Calculated properties

Ba3In2Bi4 [C2/m] by r2SCAN => mean atomic volume 39.2 Å3/atom